First-principles data

1. LiCa4SnGe2 (space group I4/mcm): DFT-r2SCAN volume 28 Å³/atom
2. PaMnSi₂ (space group Cmcm): DFT-r2SCAN volume 17 Å³/atom
3. Na₈SO₃ (space group Pm-3m): DFT-PBE volume 17 Å³/atom
4. rubidium azide (space group P4/mmm): DFT (LDA) volume 18 Å³/atom